Computed values

Calculations on Mg3VO4 in Cmmm with GGA-PBEsol (remark: doubtful: two programs disagree under PBEsol) yield a max. atomic spin moment m<sub>s</sub> of 2.351 μB. With GGA-PBEsol, we obtain for orthorhombic vanadium monoselenide (VSe) in Cmcm, no. 63 (-1.5% strain applied along the [010] axis) a max. atomic spin moment m<sub>s</sub> of 1.992 μB, a strain energy of 0.841 meV atom⁻¹ and a uniaxial tensile stress (negative in compression) of -0.958 GPa.